Computed values

With r2SCAN+rVV10, we obtain for Na3PuTi2Te6 (C2/m) a net magnetic moment of 0.58 μB/atom.
With r²SCAN, we obtain for rhombohedral MoBO₃ (R3̄c, rhombohedral) a density of 5.13 g/cm³, an energy above competing phases of 56 meV/atom and a cohesive energy of 6.23 eV/atom.